Simulation summary

| Crystal | Space group | System | Method | Remark | Volume [Å³ per atom] |
|---|---|---|---|---|---|
| Rh₅Zn | P4/mmm | - | PBEsol | - | 13 |
| CsAgSe | P6₃/mmc | - | LDA | - | 30 |
| Sc₃Mn₁₈Sn₁₉ | C2/m | - | r²SCAN | - | 19 |
| AgMnO₂ | C2/m | - | r2SCAN+U | - | 13 |
| CaAu₂Al₄Si | P4/nmm | - | r²SCAN | - | 19 |
| P2S3 | Pmn21 | - | MACE-MPA-0+D3(BJ) (machine-learned potential) | doubtful: it relaxed to a cell whose proportions differ from the given one's by over 8% | 24 |
| TiCoAgCu | P4mm | at 6 GPa | OFR2 | - | 13 |
| Pt₂ZnGe | P2₁/m | - | PBEsol | - | 16 |
| LaEu4O5 | I4/mmm | - | r²SCAN | - | 16 |
| Tl₂HgUI₆ | P1 | - | r2SCAN+U | - | 50 |
| HfNb₃Mo₃Al | R3 | - | MACE-MPA-0 (machine-learned potential) | - | 17 |
| BeTe | F-43m | on the r2SCAN structure | AFQMC | in a supercell of 8 atoms, carried to the infinite crystal by the RPA | 22 |
| Zn2SbTi3O8 | R-3m | +2% biaxial strain in the (10-10) plane | MACE-MPA-0 (machine-learned potential) | - | 12 |
| Bi₄Mg(P₂O₇)₄ | P1 | - | r²SCAN | - | 14 |
| Ba6ZnCo5Si6O24 | P1 | - | r2SCAN+U | - | 15 |
| CuCF₆ | I4/mcm | - | r2SCAN+rVV10 | - | 13 |